r2SCAN+rVV10 predicts that La₃ZnO [Imma, No. 74] has a bulk resistivity times mean free path along the axis where the product is largest of 22.7 ×10⁻¹⁶ Ω m².